Computed values

compound	symmetry	theory	remark	result
monoclinic KFeHf2F11	Cm	PBE+U	another spin order may be lower	magnetic moment 4.00 μB/formula unit
monoclinic Ca4BiBr5	P2/m	r2SCAN+rVV10	-	total spin moment per formula unit 0.00 μB
Mn3Pb	Pm-3m	r2SCAN+rVV10	not the ground state	magnetic moment 11.87 μB/formula unit
orthorhombic LuFeB2	Pnma	r2SCAN	-	magnetic moment per formula unit 0.00 μB
monoclinic K2ThO3	C2/m	r2SCAN	-	net magnetic moment 0.00 μB per formula unit
tetragonal Th2HgP2O2	P42/nmc	HSE06	-	magnetic moment per formula unit 0.00 μB
hexagonal manganese telluride (MnTe)	P63/mmc	PBE	not the ground state	total magnetic moment 3.99 μB per formula unit
hexagonal chromium triiodide (CrI3)	P63/mcm	r2SCAN+U+rVV10	-	magnetic moment per formula unit 0.00 μB
tetragonal LaCoPtAs2	I-4m2	r2SCAN	another spin order may be lower	magnetic moment per formula unit 1.74 μB
orthorhombic Co2Ni3Al4	Pmmm	PBEsol	another spin order may be lower	net moment 3.46 μB/formula unit
L10 NiFe	P4/mmm	r2SCAN	-	total spin moment 3.40 μB/formula unit
orthorhombic Ta3Ru8Al7	Cmmm	r2SCAN	-	total spin moment per formula unit 0.00 μB
Sr3VO5	P4/mmm	r2SCAN+U+rVV10	the magnetic order is undecided	magnetic moment 1.00 μB per formula unit
hexagonal Pu2Fe	P-62m	rVV10	doubtful; another spin order may be lower	net magnetic moment 9.31 μB per formula unit
tetragonal CaCl2F8	P4/mcc	r2SCAN	-	total spin moment 0.00 μB per formula unit
tetragonal KOH·2H2O	P4/nmm	r2SCAN+rVV10	-	total magnetization 0.00 μB per formula unit
orthorhombic Eu2NiPdGa4	Amm2	r2SCAN	-	magnetic moment 14.2 μB per formula unit
trigonal Cd3O(OH)4	P-3m1	r2SCAN+D4	-	magnetic moment 0.00 μB/formula unit
monoclinic Zr2Te3	C2/m	r2SCAN	-	magnetic moment per formula unit 0.00 μB
delafossite AgScO2	R-3m	r2SCAN	-	magnetic moment 0.00 μB/formula unit
FeB-type manganese monoboride	Pnma	AM05	-	magnetic moment 1.73 μB per formula unit
orthorhombic RuTeSe	Pbca	r2SCAN	-	net moment per formula unit 0.00 μB
NpCoGa5	P4/mmm	r2SCAN	-	magnetic moment 0.00 μB/formula unit
alpha-LiGaO2	R-3m	r2SCAN+rVV10	-	total magnetic moment per formula unit 0.00 μB
Na2AgAl3(P2S6)3	C2	r2SCAN+rVV10	-	net magnetic moment 0.00 μB/formula unit
triclinic Cu7V12O33	P-1	r2SCAN+U	the magnetic order is undecided	total magnetization per formula unit 1.00 Bohr magnetons
orthorhombic FePtNi2	F222	r2SCAN	another spin order may be lower	total spin moment 5.02 μB per formula unit
hexagonal EuNi5	P6/mmm	PBEsol+SOC	-	total magnetization per formula unit 4.65 Bohr magnetons
C15 YRh2	-	PBE	-	magnetic moment per formula unit 0.00 μB
cubic LiTl2CoCl6	Fm-3m	r2SCAN+rVV10	-	net moment per formula unit 0.00 μB
triclinic MgGa(CN2)2F	P-1	r2SCANh	-	total magnetic moment 0.00 μB/formula unit
orthorhombic TiIrCoCu	Pmmm	MS2	another spin order may be lower	total spin moment 0.96 μB per formula unit